Computed values

At the PBE+D3(BJ) level, a free-standing 2D crystal of orthorhombic MoWSSe<sub>3</sub> [#31] (1-layer) shows a cleavage energy of 0.57 J/m^2.

According to DFT-LDA, the (11-20) surface of Cu2InAlSe4 [P-3m1] (5.9 Å film) has an E<sub>vac</sub> − E<sub>VBM</sub> of 5.67 eV.

According to GGA-PBE, Nb at the Ru position in rutile ruthenium oxide (1-in-8 replacement) (remark: doubtful: it includes the strain energy of another functional's geometry) has a ΔE<sub>sub</sub> of -4.73 eV.

At the r2SCAN meta-GGA level, tetragonal Al<sub>2</sub>AgTi [#119] shows a lowest optical-branch frequency at the BZ center (negative for an imaginary mode) of 156.5 cm-1.

According to r²SCAN+rVV10, AgBiSBr2 [Cmcm] has a mass per unit volume of 6.54 g/cm³ and a cohesive energy of 2.92 eV/atom.

According to PBE+D3, antifluorite dirubidium selenide has a computed bandgap of 1.88 eV.

At the GGA-PBE level, cubic Pt<sub>4</sub>La<sub>3</sub> [#220] shows a net spin moment of 0.00 Bohr magnetons per atom.

At the r²SCAN+rVV10 level, orthorhombic ZnCu<sub>2</sub>SiTe<sub>4</sub> [#38] shows a formation energy from the elements of -0.15 eV/atom.

According to GGA-PBE, Mg6ZnO7 [R-3m] (-0.8% uniaxial strain along [0001]) has an atomic volume of 9.6 A^3/atom.

According to r²SCAN+rVV10, cubic MgPo (magnesium polonide) [#216] has a formation energy from the elements of -0.73 eV/atom.

According to PBE0@PBE, hexagonal NbKO<sub>2</sub> [#194] has a computed bandgap of 2.61 eV.

According to r²SCAN+rVV10, Pb(AsF6)F2 [C2/m] has a net spin moment of 0.00 Bohr magnetons per atom.